Simulation summary

1. B19 MoPt: DFT (PBEsol) unit cell volume (Z = 2) 59.49 Å³
2. CsLiF2 (P4/mmm): PET-OMAD-S (machine-learned potential) unit cell volume (4 atoms) 82.73 Å³
3. N3 Nb1 Zr2 (C2/m, No. 12): DFT (PBE) unit cell volume (Z = 4) 279.8 Å³
4. KBe2BO3F2 (R32): PET-MAD-S 1.6 (machine-learned potential) unit cell volume (hexagonal axes) 314.1 Å³, number of formula units Z 3, volume per atom 11.63 Å³
5. Nb1 O10 Zr4 (Immm, No. 71): DFT (PBEsol) unit cell volume 320.4 Å³, number of formula units Z 2
6. O6 Pb1 Sn2 Sr1 (P4/mmm, No. 123): r2SCAN meta-GGA unit cell volume (10 atoms) 134.6 Å³
7. Mg1 Pd5 Sn1 (P4/mmm, No. 123): BLYP unit cell volume (7 atoms) 128.9 Å³
8. Al2 Fe3 Si1 (P4/mmm, No. 123): r2SCAN meta-GGA unit cell volume 68.93 Å³, number of formula units Z 1
9. Fe1 H1 Mg3 O5 (P3̄m1, No. 164): r2SCAN+rVV10 unit cell volume 191.2 Å³, number of atoms in the cell 20
10. AgCuIn (I4mm): PET-MAD-S 1.6 (machine-learned potential) unit cell volume (Z = 2) 100.9 Å³
11. Co1 Li3 O6 (R3̄m, No. 166): r2SCAN+U unit cell volume (hexagonal axes, 30 atoms) 251.1 Å³
12. Au7 Cs2 Rb2 Sn2 (R3m, No. 160): PET-OMat-S (machine-learned potential) unit cell volume (hexagonal axes, 39 atoms) 1265 Å³
13. Nb4CN (P21/m): DFT (PBEsol) unit cell volume 163.5 Å³, number of atoms in the cell 12
14. La2 N3 W1 (C2/m, No. 12): r2SCAN meta-GGA unit cell volume (24 atoms) 376.1 Å³, volume per atom 15.67 Å³
15. LuPaO4 (Pmmn): r2SCAN meta-GGA unit cell volume (12 atoms) 151.4 Å³, volume per atom 12.62 Å³
16. Au1 Ga1 Li2 (F4̄3m, No. 216): DFT (PBE) unit cell volume 242.2 Å³, number of formula units Z 4
17. I2 Zr1 (R3m, No. 160): r2SCAN+D3(BJ) unit cell volume (hexagonal axes) 278.2 Å³, number of atoms in the cell 9
18. In3SnGe2Sb3 (R3): DFT (PBEsol) unit cell volume (hexagonal axes) 707.7 Å³, number of atoms in the cell 27, volume per atom 26.21 Å³
19. Co1 Mn1 Se2 (R3m, No. 160): r2SCAN+rVV10 unit cell volume (hexagonal axes, Z = 3) 271.0 Å³
20. InGaAl2O6 (Cm): MACE-MPA-0 (machine-learned potential) unit cell volume (20 atoms) 226.0 Å³
21. Cl1 I1 K2 (P4/mmm, No. 123): PET-OMAD-S (machine-learned potential) unit cell volume 149.8 Å³, number of formula units Z 1, volume per atom 37.44 Å³
22. Ba2 Cu1 Li1 P2 (P6̄m2, No. 187): PET-MAD-S 1.6+D3(BJ) (machine-learned potential) unit cell volume (Z = 1) 142.1 Å³
23. Ge1 Ta4 Te4 (Ibam, No. 72): DFT (PBE) unit cell volume 1093 Å³, number of atoms in the cell 36
24. P1 Sc1 Ti1 (P4/nmm, No. 129): r2SCAN meta-GGA unit cell volume 99.78 Å³, number of atoms in the cell 6, volume per atom 16.63 Å³
25. C1 F3 K1 O1 (P2₁/c, No. 14): HSE06+D3 unit cell volume (24 atoms) 331.0 Å³
26. In1 Se1 (Pnnm, No. 58): HSE06 hybrid DFT unit cell volume 225.1 Å³, number of atoms in the cell 8, volume per atom 28.14 Å³
27. As1 Ca2 Cd2 I2 Sb1 (Fmm2, No. 42): DFT (PBE) unit cell volume 1352 Å³, number of atoms in the cell 32, volume per atom 42.24 Å³
28. W7Tc8 (Fm-3m): r2SCAN+rVV10 unit cell volume 963.6 Å³, number of formula units Z 4
29. Ag1 In1 La6 Zn4 (I4/mmm, No. 139): vdW-DF2 unit cell volume 723.8 Å³, number of atoms in the cell 24, volume per atom 30.16 Å³
30. C4 Cd3 O12 Pb1 (R32, No. 155): r2SCAN meta-GGA unit cell volume (hexagonal axes) 749.4 Å³, number of atoms in the cell 60
31. Ag2Nb(S2)(P2S6) (Pnma): optB86b-vdW unit cell volume (104 atoms) 2188 Å³
32. Ba2 O4 Ti1 (Pnma, No. 62): r2SCAN meta-GGA unit cell volume 430.1 Å³, number of formula units Z 4